Calculated properties

Formula	Space group	Case	Functional	Remark	Result	experimental value
CsMg₄SbP₂	P4/mmm, No. 123	-	mBEEF	-	electron effective mass 0.38 m_0	-
Ir₆Sn₅B₂	P6̄2m, No. 189	neutral tin vacancy, 3g position, fractional coordinates 0.6, 0, 0.5, Sn-rich chemical potential	r²SCAN	-	E_form 1.1 eV	-
Cu₅Ag₄	I4/m, No. 87	-	r²SCAN	-	calculated density 9.657 g cm⁻³; average nearest-neighbor distance ⟨d_NN⟩ 2.571 Å; unit cell dimension a 9.354 Å; cell parameter along the c axis 2.944 Å; average distance from the Cu site to its first coordination shell 2.706 Å	-
NbVFe	Imma, No. 74	-2.4% (010) biaxial strain	GGA-PBEsol	without LO-TO splitting	highest phonon wavenumber at q = 0 (without LO–TO splitting) 405 cm-1	-
antifluorite rubidium sulfide	Fm3̄m, No. 225	-	GGA-PBE	-	E_f -1.0 eV/atom	formation enthalpy = -83.2 kcal/mol (298 K)
Ti₃O	R3̄c, No. 167	-	mBEEF	-	E_f -1.5 eV/atom	-
AgInGeSe4	I-4	-	HSE	-	high-frequency relative permittivity 7.25; RI 2.69; linear birefringence 0.006; R (below E_g) 0.210; electronic polarizability 29.3 Å³ per formula unit	-
Sc8As3Te4Se	R-3m	-	r²SCAN	-	absorptive part of the interband relative permittivity at 0.5 eV 21; absorptive part of the interband relative permittivity at 0.75 eV 5.6; absorptive part of the interband relative permittivity at 1 eV 3.7; absorptive part of the interband relative permittivity at 1.25 eV 9.3; absorptive part of the interband relative permittivity at 1.5 eV 11; absorptive part of the interband relative permittivity at 2 eV 7.0	-
Ca₂HfS₄	Cmmm, No. 65	n-type conduction	HSE06+SOC	-	highest power factor normalised by the relaxation time at 300 K 8.8 ×10¹⁰ W/(m K² s); highest power factor normalised by the relaxation time at 600 K 28 ×10¹⁰ W/(m K² s); highest power factor normalised by the relaxation time at 900 K 47 ×10¹⁰ W/(m K² s)	-
Pb₂CdO₃	I4/mmm, No. 139	-	vdW-DF-C09	-	E_f -1.3 eV/atom	-
CaPb₂As₂O₆	C2/m, No. 12	-	HSE	-	calculated minimum direct band gap 2.90 eV; calculated band gap including spin-orbit coupling 2.57 eV; calculated SOC-corrected minimum direct gap 2.61 eV	-
LiScIn₂Cl₆	Fm3̄m, No. 225	-	r2SCAN+rVV10	-	DOS effective mass m_d* of the conduction band 9.0 m_0; N_c at 300 K 6.8e+20 cm⁻³; energy separation to the next conduction band 0.00 eV; hole effective mass 0.90 m_0; density-of-states mass m_d* for holes 2.2 m_0; valence band effective density of states N_v at 300 K 8.2e+19 cm⁻³	-